With r2SCAN+U, we obtain for LaNiO₃ (Imma) a formation energy per atom of -2.48 eV/atom. Calculations on KNiF₂Cl₂ (P4/mmm) with DFT-PBEsol yield a minimum optical phonon frequency ω_min at the Γ point (imaginary modes negative) of 79.95 1/cm. Calculations on Li2FeI4 (P-42m) with r2SCAN+U+rVV10 yield a calculated band gap Eg of 2.71 eV. With DFT-r2SCAN, we obtain for Ti₂Fe₂Co₂GaAl (P4̄m2) a hull distance of 36 meV/atom, a cohesive energy (E_coh) of 4.73 eV/atom and a density of 7.34 g/cm^3. With HSE06+SOC, we obtain for Bi₂Ge₃Te₆ (R3m) an intrinsic Seebeck coefficient at 300 K of -11 uV/K and an intrinsic Seebeck coefficient at 600 K of -20 uV/K. With DFT-r2SCAN, we obtain for Zr₃Au₄Ge₄ (Pm) a density of states at the Fermi level of 0.18 per eV per atom. With DFT (LDA), we obtain for Ti3Al (Pm-3n) (remark: doubtful) a mean density of states in a window of roughly ±0.2 eV centred on EF of 1.292 states/eV per atom. Calculations on Ba₄O₃ (R3̄m) with DFT-HSE06 yield a calculated band gap Eg of 0.00 eV. With r2SCAN+rVV10 shifted to the HSE06 gap, we obtain for SrLaAsTe (R3m) a calculated absorption edge offset above Eg of 0.49 eV, an absorption threshold for vertical transitions at α = 10 μm⁻¹ of 2.05 eV, a direct optical absorption coefficient α at λ = 589 nm of 12 per μm and a theoretical maximum power conversion efficiency of a 0.5 μm thick solar cell from direct absorption of 17.7 %. With DFT-r2SCAN, we obtain for Y2MnPt3Ge4 (P-4m2) an Y 4d PDOS at EF (states/eV/Y atom) of 0.35, a Mn 3d PDOS at EF (states/eV/Mn atom) of 0.27, a Pt 5d PDOS at EF (states/eV/Pt atom) of 0.17, a Ge 4s PDOS at EF (states/eV/Ge atom) of 0.033 and a Ge 4p PDOS at EF (states/eV/Ge atom) of 0.24. Calculations on Cs₂CaCd₂S₄ (C2/m) (at the lattice parameters of Cs₂CaCd₂Se₄) with BEEF-vdW yield a calculated direct band gap of 1.742 eV. Calculations on Ti₈Mo₂Fe (C2/m) with r2SCAN+SOC yield a spin magnetisation of 0.21 T. Calculations on Au₉Zn₄ (I4/m) with DFT-r2SCAN yield a L* of 86, a CIELAB a* of 3, a CIE b* of 8 and a CIELAB chroma of 8. With PBEsol+DMFT, we obtain for Na₂Mn₃Cl₈ (R3̄m) a maximum long-time d-shell magnetic moment in the paramagnetic phase of 4.863 Bohr magnetons and a highest instantaneous on-site magnetic moment of the d electrons of 4.877 Bohr magnetons. With DFT-r2SCAN, we obtain for TiNbPd (P3̄m1) a mean Ti Bader volume of 11.3 Å^3, a mean Nb Bader volume of 17.3 Å^3 and a mean Pd Bader volume of 19.6 Å^3. With DFT-r2SCAN, we obtain for a neutral vacancy on the strontium sublattice (6-fold site) in Sr₄SnO₆ (R3̄c) (44 atoms/cell) a net spin magnetisation per cell of 2 Bohr magnetons and a highest spin moment of any atom of 0.142 Bohr magnetons.